Simulation summary

According to GGA-PBEsol, Sr2TeSeV4O16 (space group C2/m) has a cell volume V (Z = 2) of 722.3 Å³.
According to r²SCAN+D4, Rb2CdZn2S4 (space group C2/m) has a unit cell volume of 433.3 Å³ and a number of formula units Z of 2.